Within DFT (r2SCAN), alpha-B2O3 (space group P3121) is found to have a vibrational contribution to the free energy at 50 K of 133 meV per atom, a vibrational contribution to the free energy at 100 K of 132 meV per atom, a vibrational contribution to the free energy at 200 K of 128 meV per atom, a vibrational contribution to the free energy at 298 K of 119 meV per atom, a vibrational contribution to the free energy at 600 K of 67 meV per atom and a vibrational contribution to the free energy at 1000 K of -47 meV per atom.
F6 Ga1 In1 Si1 (space group P3m1, trigonal) was studied in DFT (r2SCAN), where its vibrational contribution to the free energy at 50 K equals 51 meV per atom, its vibrational contribution to the free energy at 100 K equals 46 meV per atom, its vibrational contribution to the free energy at 200 K equals 25 meV per atom, its vibrational contribution to the free energy at 600 K equals -131 meV per atom and its vibrational contribution to the free energy at 1000 K equals -356 meV per atom.
Within DFT (r2SCAN), Ag2 B1 In1 S4 (space group I-4, tetragonal) is found to have a vibrational contribution to the free energy at 50 K of 43 meV per atom, a vibrational contribution to the free energy at 100 K of 38 meV per atom, a vibrational contribution to the free energy at 200 K of 19 meV per atom, a vibrational contribution to the free energy at 298 K of -10 meV per atom, a vibrational contribution to the free energy at 600 K of -138 meV per atom and a vibrational contribution to the free energy at 1000 K of -365 meV per atom.
Ga2 Mo1 O10 Se2 (space group Pnma, orthorhombic) was studied in DFT (r2SCAN), where its vibrational contribution to the free energy at 50 K equals 72 meV per atom, its vibrational contribution to the free energy at 100 K equals 71 meV per atom, its vibrational contribution to the free energy at 200 K equals 62 meV per atom, its vibrational contribution to the free energy at 298 K equals 45 meV per atom, its vibrational contribution to the free energy at 600 K equals -39 meV per atom and its vibrational contribution to the free energy at 1000 K equals -206 meV per atom.
Within DFT (r2SCAN), Bi2 Cl1 O4 Sm1 (space group P4/mmm, tetragonal) is found to have a vibrational contribution to the free energy at 50 K of 47 meV per atom, a vibrational contribution to the free energy at 100 K of 44 meV per atom, a vibrational contribution to the free energy at 200 K of 28 meV per atom, a vibrational contribution to the free energy at 298 K of 4 meV per atom, a vibrational contribution to the free energy at 600 K of -110 meV per atom and a vibrational contribution to the free energy at 1000 K of -319 meV per atom.
Cl4 Gd1 Li1 (space group I4_1/a, tetragonal) was studied in DFT (r2SCAN), where its vibrational contribution to the free energy at 50 K equals 32 meV per atom, its vibrational contribution to the free energy at 100 K equals 28 meV per atom, its vibrational contribution to the free energy at 200 K equals 9 meV per atom, its vibrational contribution to the free energy at 298 K equals -21 meV per atom, its vibrational contribution to the free energy at 600 K equals -155 meV per atom and its vibrational contribution to the free energy at 1000 K equals -392 meV per atom.
olivine MgCoSiO4 was studied in r²SCAN+U, where its vibrational contribution to the free energy at 50 K equals 82 meV per atom, its vibrational contribution to the free energy at 100 K equals 82 meV per atom, its vibrational contribution to the free energy at 200 K equals 75 meV per atom, its vibrational contribution to the free energy at 298 K equals 63 meV per atom, its vibrational contribution to the free energy at 600 K equals -8 meV per atom and its vibrational contribution to the free energy at 1000 K equals -155 meV per atom.
Within r²SCAN+U+rVV10, alpha-CrF4 is found to have a vibrational contribution to the free energy at 50 K of 62 meV per atom, a vibrational contribution to the free energy at 100 K of 60 meV per atom, a vibrational contribution to the free energy at 200 K of 49 meV per atom, a vibrational contribution to the free energy at 298 K of 29 meV per atom, a vibrational contribution to the free energy at 600 K of -67 meV per atom and a vibrational contribution to the free energy at 1000 K of -250 meV per atom.